Formula  Theory  Remark  Result
junction between PbSn₀.₇₅Ti₀.₂₅O₃ and CaZrO₃, pseudomorphic on LaInO₃(001)  a dielectric-dependent hybrid + spin-orbit coupling  -  hole barrier from PbSn₀.₇₅Ti₀.₂₅O₃ into CaZrO₃ 0.876 eV; theoretical band gap of PbSn₀.₇₅Ti₀.₂₅O₃ 3.311 eV; theoretical band gap of CaZrO₃ 5.945 eV
SrHfO3/CaZrO3 on LaAl0.25Sc0.75O3(001)  a dielectric-dependent hybrid + spin-orbit coupling  -  hole barrier from SrHfO₃ into CaZrO₃ -0.020 eV; theoretical band gap of SrHfO₃ 6.311 eV; theoretical band gap of CaZrO₃ 6.180 eV
junction between PbZr₀.₇₅Ti₀.₂₅O₃ and Sr₀.₅Pb₀.₅Hf₀.₇₅Ti₀.₂₅O₃, pseudomorphic on Sr₀.₅Pb₀.₅Hf₀.₇₅Ti₀.₂₅O₃(001)  a dielectric-dependent hybrid + spin-orbit coupling  -  hole barrier from PbZr₀.₇₅Ti₀.₂₅O₃ into Sr₀.₅Pb₀.₅Hf₀.₇₅Ti₀.₂₅O₃ 0.0253 eV; theoretical band gap of PbZr₀.₇₅Ti₀.₂₅O₃ 3.27 eV; theoretical band gap of Sr₀.₅Pb₀.₅Hf₀.₇₅Ti₀.₂₅O₃ 3.54 eV
junction between β-(In0.125Ga0.875)2O3 and β-(Al0.125Ga0.875)2O3, pseudomorphic on β-(Al0.125Ga0.875)2O3(001)  a dielectric-dependent hybrid + spin-orbit coupling  this method failed a lab check: barrier for holes  hole barrier from β-(In0.125Ga0.875)2O3 into β-(Al0.125Ga0.875)2O3 0.00374 eV
junction between ZnO and Mg₀.₀₆₂₅Cd₀.₁₂₅Zn₀.₈₁₂₅O, pseudomorphic on ZnO(101̄0)  HSE06 + spin-orbit coupling  this method failed a lab check: barrier for holes  hole barrier from ZnO into Mg₀.₀₆₂₅Cd₀.₁₂₅Zn₀.₈₁₂₅O -0.029 eV
junction between β-Al₀.₅In₀.₂₅Ga₁.₂₅O₃ and β-AlIn₀.₂₅Ga₀.₇₅O₃, pseudomorphic on β-Ga₂O₃(2̄01)  a dielectric-dependent hybrid + spin-orbit coupling  this method failed a lab check: barrier for holes  hole barrier from β-Al₀.₅In₀.₂₅Ga₁.₂₅O₃ into β-AlIn₀.₂₅Ga₀.₇₅O₃ 0.212 eV
junction between LaSc₀.₂₅Y₀.₇₅O₃ and Ba₀.₅Pb₀.₅HfO₃, pseudomorphic on Ba₀.₅Pb₀.₅HfO₃(001)  a dielectric-dependent hybrid + spin-orbit coupling  -  hole barrier from LaSc₀.₂₅Y₀.₇₅O₃ into Ba₀.₅Pb₀.₅HfO₃ -0.326 eV; theoretical band gap of LaSc₀.₂₅Y₀.₇₅O₃ 6.676 eV; theoretical band gap of Ba₀.₅Pb₀.₅HfO₃ 4.485 eV
KNbO3/KTaO3 on SrSnO3(001)  a dielectric-dependent hybrid + spin-orbit coupling  -  hole barrier from KNbO₃ into KTaO₃ 0.216 eV; theoretical band gap of KNbO₃ 2.796 eV; theoretical band gap of KTaO₃ 3.658 eV
junction between Ge and GaAs₀.₂₅P₀.₆₂₅Sb₀.₁₂₅, pseudomorphic on GaAs(110)  HSE06 + spin-orbit coupling  -  hole barrier from Ge into GaAs₀.₂₅P₀.₆₂₅Sb₀.₁₂₅ 0.594 eV; theoretical band gap of Ge 0.711 eV; theoretical band gap of GaAs₀.₂₅P₀.₆₂₅Sb₀.₁₂₅ 1.554 eV
junction between Zn₀.₆₂₅Cd₀.₃₇₅S₀.₅₆₂₅Se₀.₄₃₇₅ and AlAsP (6.25% P), pseudomorphic on GaAs(110)  HSE06 + spin-orbit coupling  -  hole barrier from Zn₀.₆₂₅Cd₀.₃₇₅S₀.₅₆₂₅Se₀.₄₃₇₅ into AlAs₀.₉₃₇₅P₀.₀₆₂₅ -0.735 eV; theoretical band gap of Zn₀.₆₂₅Cd₀.₃₇₅S₀.₅₆₂₅Se₀.₄₃₇₅ 2.27 eV; theoretical band gap of AlAs₀.₉₃₇₅P₀.₀₆₂₅ 1.99 eV